DFT results

vertical SnS/BiI3 heterostructure of monolayers | r2SCAN+rVV10 with HSE06 band edges | electron barrier from the lower sheet into the upper: 1.63 eV
ZnCd3Se2Te2 [Amm2] | r²SCAN | hole mass (harmonic mean over directions): 0.231 m_e
gamma-InSe [R3m] | PBEsol on HSE06 bands + spin-orbit coupling | hole mobility at 300 K (in the basal plane): 41.16 cm²/(V s) | hole mobility at 300 K (along c): 297.9 cm²/(V s) | hole mobility at 300 K (along the stress): 41.16 cm²/(V s) | hole mobility at 300 K (across the stress, on average): 169.5 cm²/(V s); vs experiment: InSe (phase not stated): hole mobility 5 cm²/(V s)
LiPbIrH6 [F-43m] | TASK | computed smallest direct gap: 2.897 eV
CoIrGa2 [Fm-3m] | r²SCAN | shear modulus: 67.0 GPa | Young's modulus: 181 GPa | Poisson ratio: 0.35 | density: 12.4 g/cm³ | hydrostatic bulk modulus: 200 GPa | universal anisotropy index: 0.77
(10-11) D019 Co3Pt surface [P63/mmc] | r²SCAN | surface energy: 2.36 J/m2
Ti6PdAu [Pm-3] | r²SCAN | electrons per atom (filled shells, Ti 3d): 3.0 | band centre from the Fermi level (filled shells, Ti 3d): -1.21 eV | electrons per atom (filled shells, Pd 4d): 9.1 | band centre from the Fermi level (filled shells, Pd 4d): -3.86 eV | electrons per atom (filled shells, Au 5d): 9.4 | band centre from the Fermi level (filled shells, Au 5d): -5.68 eV
ScZr2NbZn8 [R3m] | r²SCAN | electrons per atom (filled shells, Sc 3d): 2.2 | band centre from the Fermi level (filled shells, Sc 3d): -1.26 eV | electrons per atom (filled shells, Zr 4d): 3.6 | band centre from the Fermi level (filled shells, Zr 4d): -1.58 eV | electrons per atom (filled shells, Nb 4d): 4.8 | band centre from the Fermi level (filled shells, Nb 4d): -1.45 eV
Cs4LaCe3Se8 [R-3m] | r2SCAN+rVV10 | nearest neighbours (Ce–Se): 3.00 Å | nearest neighbours (La–Se): 3.03 Å | nearest neighbours (Cs–Se): 3.60 Å
CdHgZn2S4 [P3m1] | B3LYP | computed smallest direct gap: 1.995 eV
Sc2S2Te [P-3m1] | r2SCAN+D3(BJ)+SOC | volume: 22.5 Å³/atom
cerussite (PbCO3) [Pnma], S on O's site, site 4c at 0.1 0.25 0.59 | r2SCAN with HSE06 band edges (remark: further charges may be stable) | unpaired electrons (charge +1): 1 | unpaired electrons (charge 0): 0.00
amorphous Si-B-O-N (cation ratio Si:B = 62:38, N/(N+O) = 0.3) | r2SCAN+rVV10 (remark: a learned potential made the glass; the cells have voids) | longitudinal speed of sound: 6.89 km/s | transverse speed of sound: 3.96 km/s
TlInS2-III [P63/mmc], temperature: 300 | r²SCAN | lattice thermal conductivity along c at 300 K by the Boltzmann equation in r2SCAN: 0.93 W/(m K)
HgSbO3 [C2/m] | HSE | formation energy: -1.08 eV/atom
Rh3Pt3Au2Zn4 [I4/mmm] | HSE | density of states within about 0.4 eV of the Fermi level: 0.444 states/eV per atom | energy of mixing from Pt3AuZn2 and Rh3AuZn2 in the P4/mmm structure: -12.60 meV/atom
CsCd4Sb3 [P4/mmm] | r2SCAN+rVV10 | field gradient Vzz (Cs): -0.36 ×10²¹ V/m² | field gradient's asymmetry (Cs): 0.00 | quadrupole coupling size (Cs): 0.030 MHz | highest NQR line (Cs): 0.006 MHz | field gradient Vzz (Cd): -7.17 ×10²¹ V/m² | field gradient's asymmetry (Cd): 0.76
Rb2NaTlCl6 [P21/c] | HSE | computed least direct gap: 3.53 eV | computed band gap with spin-orbit coupling: 3.47 eV | computed least direct gap with spin-orbit coupling: 3.52 eV
monoclinic HfO2, yttrium–lanthanum defect pair (YHf–LaHf) | PBE0 (remark: the host may rearrange around La_Hf–Y_Hf(0)) | binding energy (positive if they attract) (La_Hf(0) + Y_Hf(0) → La_Hf–Y_Hf(0)): 0.96 eV
SrEr2O4 [Pnma], T = 600 K | r²SCAN | frequency below which heat is carried (50%): 60 cm-1 | frequency below which heat is carried (90%): 151 cm-1
Rh4Sn3As [Pm] | r²SCAN | reflectance (450 nm): 46 % | reflectance (550 nm): 52 % | reflectance (633 nm): 53 % | reflectance (650 nm): 52 %
CaC2 [I4/mmm], electrons | r2SCAN + spin-orbit coupling | Seebeck coefficient at 300 K (doping 1e+18 per cm³): -474 μV/K | Seebeck coefficient at 300 K (doping 1e+19 per cm³): -279 μV/K | Seebeck coefficient at 300 K (doping 1e+20 per cm³): -109 μV/K | Seebeck coefficient at 300 K (doping 1e+21 per cm³): -26 μV/K
PbSnSe2, nanosheet, double layer, interlayer rotation 180°, Pb at the Se top site | HSE | density of states within about 0.2 eV of the Fermi level: 0.227 states/eV per atom
Sn3S4Se2 [R3], nanosheet, number of layers: 2 | LDA | cleavage energy: 0.29 J/m2